| Compound | Symmetry | Theory | Bi 6p electron count per atom (filled states) | Centre of gravity of the occupied Bi 6p states with respect to the Fermi energy [eV] |
|---|---|---|---|---|
| BiIrTi6 | Pm-3 | DFT (r2SCAN) | 3.8 | -4.07 |